DFT results

Compound; Space group; System; Functional; Share of the lattice thermal conductivity that is tunnelling between modes at 300 K by the Boltzmann equation in r2SCAN, with one element's mass changed [%]; Share of the heat-carrying phonons' scattering that is by four-phonon collisions at 300 K by the Boltzmann equation in r2SCAN, with one element's mass changed [%]; Free path beyond which half of the heat is carried at 300 K by the Boltzmann equation in r2SCAN, with one element's mass changed [nm]; Lattice thermal conductivity along a at 300 K by the Boltzmann equation in r2SCAN, with one element's mass changed [W/(m K)]; Lattice thermal conductivity along b at 300 K by the Boltzmann equation in r2SCAN, with one element's mass changed [W/(m K)]; Lattice thermal conductivity along c at 300 K by the Boltzmann equation in r2SCAN, with one element's mass changed [W/(m K)]
Li2Ga7 intermetallic; #8; temperature: 300, mass of: Li, mass: 1.0; Boltzmann equation in r2SCAN, with Li's mass set to 1; 14.59; 23.6; 54.8; 1.49; 1.79; 1.43